SrCo₃Rh₄O₁₂ (#204) was studied in PBE+U (remark: another spin order may be lower), where its net magnetic moment per formula unit equals 2.10 μB.
Within rev-vdW-DF2, Hf3VSe8 (R-3m) (remark: doubtful) is found to have a magnetic moment per formula unit of 1.15 μB.
KAc₃GeTe₃ (#160) was studied in r2SCAN+rVV10, where its net moment equals 0.00 μB per formula unit.
Within r2SCAN, NiTlFeO₄ (#62) is found to have a net magnetic moment per formula unit of 0.00 μB.